r²SCAN+rVV10 gives BeMn₃Te₄ [#156] (remark: not the ground state) a total spin moment of 15.00 μB/formula unit. HSE12 gives MnRuZn₄ [#71] (remark: not the ground state) a magnetic moment of 4.46 μB/formula unit. r2SCAN meta-GGA predicts that CeRhSi₂ [#63] has a net magnetic moment of 0.00 μB/formula unit. r2SCAN meta-GGA gives TiV₂O₆ [#11] a total magnetic moment of 2.00 μB/formula unit. DFT (PBEsol) gives CrNbCN [R3m] (remark: another spin order may be lower) a magnetic moment per formula unit of 1.82 μB. BEEF-vdW predicts that IrCo₂Pd₂ [#85] (remark: another spin order may be lower) has a net magnetic moment of 4.81 μB per formula unit. HISS gives GdPb₃ [#166] (remark: another spin order may be lower) a net magnetic moment of 7.25 μB per formula unit. r2SCAN meta-GGA gives LaIr₂Sn₂ [#129] a magnetic moment of 0.00 μB per formula unit. MS2 gives CsCl-type MnRh (remark: other calculations of this phase find no net moment) a net moment of 4.10 μB/formula unit. DFT (PBEsol) predicts that Ta₂WC₂ [#139] has a net moment of 0.00 μB/formula unit. DFT (PBE) predicts that HfCrSb₂ [#164] (remark: not the ground state) has a magnetic moment of 2.72 μB per formula unit. r2SCAN meta-GGA gives Ag5Sn3 [Cmcm] a total spin moment per formula unit of 0.00 μB. r²SCAN+rVV10 gives CsBaI₃ [#62] a net magnetic moment per formula unit of 0.00 μB. r2SCAN meta-GGA predicts that PdOsCl₇ [#131] has a net moment per formula unit of 0.00 μB. r2SCAN meta-GGA gives Nb4Si [Cmcm] a total magnetic moment of 0.00 μB per formula unit. r²SCAN+rVV10 predicts that V2Ti4C3N3 [P3m1] (remark: another spin order may be lower) has a total magnetic moment of 2.49 μB/formula unit.